Simulation summary

compound	space group	theory	net magnetic moment μ [Bohr magnetons per atom]
Ni2InO4	Fd-3m	r²SCAN	0.4
Pd2 Sr1 Y1	Amm2	r²SCAN	0.0